Calculated properties

Crystal & Symmetry & Theory & Result \\
\hline
cubic gallium nitride & - & rMS-RPBEl & unit cell volume 92.06 Å³; number of atoms in the cell 8 \\
ScTe & P4/nmm & SCAN+rVV10 & unit cell volume (4 atoms) 100.5 Å³; volume per atom 25.13 Å³ \\
HgMgS3Zn & Pmm2, No. 25 & PET-OMat-S (machine-learned potential) & volume of the conventional unit cell 279.3 Å³; number of atoms in the cell 12; volume per atom 23.28 Å³ \\
CdZnS2 & P3m1 & LDA & unit cell volume 344.8 Å³; number of formula units Z 4 \\
Sc2Se5Si & C2/m, No. 12 & r²SCAN+rVV10 & volume of the unit cell 1569 Å³; number of formula units Z 8; volume per atom 24.51 Å³ \\
AuGaTi & P63/mmc, No. 194 & r²SCAN & volume of the conventional unit cell 98.52 Å³; number of formula units Z 2 \\
HO5SV & C2/c, No. 15 & PBE & cell volume 361.6 Å³; number of atoms in the cell 32 \\
Ge2Hf2SSe & P4mm, No. 99 & r²SCAN+SOC & unit-cell volume 108.6 Å³; number of formula units Z 1 \\